Q: What does PBEsol+DMFT give for MgCrFe2B4 in Pmmm?
A: The largest lasting moment of a d shell in the paramagnet is 0.684 μB, the largest instantaneous moment of a d shell is 1.838 μB and the mass enhancement of the quasiparticles is 1.936.

Q: What does r2SCAN+rVV10 give for CuCaSbTe₃ in P2₁/m?
A: The shear modulus is 17.1 GPa, the Young's modulus is 44.9 GPa, the Poisson ratio is 0.31, the density is 5.81 g/cm³, the hydrostatic bulk modulus is 39.3 GPa and the universal anisotropy index is 2.2.